Computed values

## K4Na2Li2Te3Se [Fmm2, No. 42]
optB88-vdW results
formation energy: -1.1 eV per atom

## PbHgSe2 [C2/m, No. 12]
LDA results
remark: doubtful: it includes the strain energy of another functional's geometry
formation energy: -0.4 eV per atom